Calculated properties

[r2SCAN+rVV10] Ba2NiRh in R3m: energy above the convex hull = 0.0 meV atom⁻¹, E_coh = 3.94 eV per atom, Fermi-level density of states = 0.33 per eV per atom, band-structure Sommerfeld coefficient γ_band = 3.12 mJ/(mol K²), crystallographic density Dx = 5.49 g/cm3
[r2SCAN+rVV10] Bi₃CaSr in Pnna, No. 52: energy above the convex hull = 2 meV atom⁻¹, E_coh = 3.17 eV per atom, Fermi-level density of states = 0.25 per eV per atom, band-structure Sommerfeld coefficient γ_band = 3.00 mJ/(mol K²), crystallographic density Dx = 7.55 g/cm3, E_form (SOC) = -0.795 eV per atom
[r2SCAN meta-GGA] MnTiSi₄ in P2, No. 3: energy above the convex hull = 88 meV atom⁻¹, E_coh = 4.73 eV per atom, Fermi-level density of states = 0.36 per eV per atom, band-structure Sommerfeld coefficient γ_band = 5.10 mJ/(mol K²), crystallographic density Dx = 4.60 g/cm3
[r2SCAN meta-GGA] Ni₄Li₃Ge₄ in I4̄3m, No. 217: energy above the convex hull = 33 meV atom⁻¹, E_coh = 3.85 eV per atom, Fermi-level density of states = 0.36 per eV per atom, band-structure Sommerfeld coefficient γ_band = 9.3 mJ/(mol K²), crystallographic density Dx = 5.22 g/cm3
[r2SCAN meta-GGA] Al₇Ba₂Ge in P4̄m2, No. 115: energy above the convex hull = 43 meV atom⁻¹, E_coh = 3.60 eV per atom, Fermi-level density of states = 0.23 per eV per atom, band-structure Sommerfeld coefficient γ_band = 5.4 mJ/(mol K²), crystallographic density Dx = 3.77 g/cm3
[r2SCAN+U+rVV10] MnLiBr₄ in P2/m, No. 10: energy above the convex hull = 48 meV atom⁻¹, Fermi-level density of states = 0.16 per eV per atom, band-structure Sommerfeld coefficient γ_band = 2.28 mJ/(mol K²), crystallographic density Dx = 4.21 g/cm3
[r2SCAN meta-GGA] In₅NiTi in P4/mmm, No. 123: energy above the convex hull = 92 meV atom⁻¹, E_coh = 3.17 eV per atom, Fermi-level density of states = 0.33 per eV per atom, band-structure Sommerfeld coefficient γ_band = 5.39 mJ/(mol K²), crystallographic density Dx = 7.88 g/cm3
[r2SCAN meta-GGA] PtY₂As₂ in P6₃mc, No. 186: energy above the convex hull = 32 meV atom⁻¹, E_coh = 5.45 eV per atom, Fermi-level density of states = 0.14 per eV per atom, band-structure Sommerfeld coefficient γ_band = 1.70 mJ/(mol K²), crystallographic density Dx = 7.82 g/cm3, E_form (SOC) = -1.511 eV per atom